Calculated properties

When HfTiCN (P3m1) is calculated with DFT-PBEsol, the C$_{13}$ is 80.06 GPa, the C$_{33}$ is 653.8 GPa, the C$_{44}$ is 11.02 GPa, the directionally averaged bare plasma frequency is 4.058 eV, the free-carrier plasma energy in the ab plane is 3.723 eV and the Drude plasma frequency for light polarized along c is 4.657 eV. We ran DFT-r2SCAN on potassium plumbate (Cmc2$_1$, #36) and found that its r2SCAN electronic dielectric constant is 3.35. When LaZr2W3Os3 (P-3m1) is calculated with DFT-r2SCAN, the ρ is 14.43 g/cm^3, the cohesion energy is 7.19 eV/atom and the density of states at the Fermi level is 0.844 per eV per atom. When CsCuP2S6 (C2) is calculated with r²SCAN+rVV10, the ρ is 3.10 g/cm^3, the ΔE vs. competing phases is 46 meV per atom and the cohesion energy is 3.59 eV/atom. We ran r²SCAN+rVV10 on Cs$_2$Mn$_3$NaP$_3$ (P4/nmm, #129) and found that its E$_{form}$ is -0.69 eV/atom. We ran PBEsol+DMFT at 600 K with a fixed double counting, paramagnetic on TaFeCoSi (F-43m) (double counting: fixed, kelvin: 600) and found that its DMFT bandgap E$_g$ in the PM phase is 0.0 eV, its correlation-induced mass enhancement calculated with DMFT is 2.2, its DMFT electronic specific heat coefficient per formula unit is 28.6 mJ/(mol K²), its maximum persistent local magnetic moment along one axis in the paramagnetic state (DMFT) is 0.7 μB and its largest DMFT instantaneous on-site magnetic moment (z component) is 1.77 μB. When V$_3$Zr (Fm-3m, #225) is calculated with DFT-PBEsol, the E$_{form}$ is 0.19 eV/atom. When GaN$_2$Y (P-4m2, #115) is calculated with PET-OMat-S (machine-learned potential), the K$_0$ is 120 GPa. When BInN$_2$ (P-4m2, #115) (-1% biaxial strain in the (001) plane) is calculated with DFT-PBEsol (remark: doubtful), the mean high-frequency relative permittivity is 8.732, the lattice thermal conductivity (κ$_{xx}$ + κ$_{yy}$ + κ$_{zz}$)/3 at room temperature is 47.64 W/(m K), the κ$_L$ perpendicular to c at room temperature is 52.94 W/(m K), the κ$_L$,c(300 K) is 37.03 W/(m K), the directionally averaged lattice thermal conductivity at room temperature without isotope scattering is 48.23 W/(m K) and the static refractive index n(0) averaged over directions is 2.955. Measurements on CoS2 (Pa-3) find a density of 4.732 g/cm³. We ran DFT-r2SCAN on marcasite cobalt disulfide and found that its ρ is 4.73 g/cm^3, its ΔE vs. competing phases is -25 meV per atom, its cohesion energy is 4.00 eV/atom and its density of states at the Fermi level is 0.33 per eV per atom. When O$_{10}$P$_2$TiW (P4/n, #85) is calculated with r²SCAN+rVV10, the volume per atom is 11.2 Å³/atom. When CdCu$_2$O$_2$ (P4$_1$2$_1$2, #92) is calculated with DFT-HSE06, the calculated E$_g$^dir is 1.42 eV. When CdS$_2$Zn (P-4m2, #115) is calculated with DFT-PBEsol, the reciprocal of the direction-averaged inverse hole effective mass is 0.311 mₑ. When AlGaInP$_3$ (P3m1, #156) (+0.8% uniaxial strain along [0001]) is calculated with DFT-PBEsol, the unit cell dimension a is 3.945 Å, the c is 9.801 Å, the ρ is 3.827 g/cm^3, the mean nearest-neighbor separation is 2.393 Å, the minimum first-shell distance around Ga is 2.374 Å and the maximum first-shell bond length around gallium is 2.402 Å. When sodium tetrachloroberyllate (Pmn2$_1$, #31) is calculated with DFT-r2SCAN (remark: relaxed again to an a axis 11% shorter than its try's), the hydrostatic piezoelectric coefficient d$_h$ is 3.1 pC/N, the lowest eigenvalue of the piezoelectric strain tensor d$_{3jk}$ (field along polar axis 3) is -7.5 pC/N, the maximum shear piezoelectric coefficient is 14.5 pC/N and the largest squared coupling factor of the thickness-shear mode is 3.6 %. When a two-dimensional crystal of S$_4$SeSn$_2$Te$_3$Ti$_2$ is calculated with DFT-PBE, the density of states within about 0.4 eV of the Fermi energy is 0.372 states/eV per atom and the mixing enthalpy ΔH$_{mix}$ with respect to TiSnS$_2$Se$_2$ and TiSnS$_2$Te$_2$ in the same 2D structure is 1.048 meV per atom. When ILa$_3$ (P-6m2, #187) is calculated with r²SCAN+rVV10, the ρ is 6.09 g/cm^3, the ΔE vs. competing phases is 61 meV per atom, the cohesion energy is 4.12 eV/atom and the density of states at the Fermi level is 0.61 per eV per atom. When VSO$_4$·H$_2$O (C2/c, #15) is calculated with DFT-r2SCAN, the ρ is 2.99 g/cm^3 and the cohesion energy is 4.52 eV/atom. We ran DFT-r2SCAN on Al$_3$NiPtRh (P4mm, #99) and found that its density of states within about 0.2 eV of the Fermi energy is 0.346 states/eV per atom, its isotropic shear modulus μ (Hill approximation) is 70.23 GPa, its polycrystalline Young's modulus (Hill) is 188.3 GPa, its C$_{11}$ is 255.1 GPa, its C$_{12}$ is 157.7 GPa and its C$_{13}$ is 179.3 GPa. When Ca(SH)2 (P-3m1) is calculated with r²SCAN+rVV10, the ρ is 1.86 g/cm^3, the ΔE vs. competing phases is 51 meV per atom and the cohesion energy is 3.66 eV/atom. When GeSiSn (P-3m1, #164) is calculated with DFT-PBEsol (remark: doubtful), the density of states within about 0.4 eV of the Fermi energy is 0.092 states/eV per atom. We ran r²SCAN+D3(BJ) on Li6ZnS4 (P63mc) and found that its reciprocal of the direction-averaged inverse hole effective mass is 0.734 mₑ. When BaCsSb (F-43m, #216) is calculated with DFT-r2SCAN, the ρ is 4.11 g/cm^3 and the cohesion energy is 2.61 eV/atom. When Au$_2$FNa$_3$O$_4$ (C2/m, #12) is calculated with DFT-r2SCAN, the magnetization M is 0.00 μB per atom.